DFT results

Calculations on MoNbSe4 (P-6m2) with GFN1-xTB (tight binding) yield a volume of the conventional unit cell (Z = 1) of 112.7 Å³.